With HSE06, we obtain for AgAl2Se4 (space group I-4) a calculated single-spin-channel band gap of 3.49 eV.
Calculations on the cesium thallium oxide Cs4Tl2O (space group R-3m) with HSE06 yield a calculated single-spin-channel band gap of 0.67 eV.
With HSE06, we obtain for the sodium zirconium fluoride NaZr2F8 (space group C2/m) a calculated single-spin-channel band gap of 8.72 eV.
With HSE06, we obtain for the sodium manganese uranium selenide Na3Mn3USe8 (space group R-3m) a calculated single-spin-channel band gap of 2.94 eV.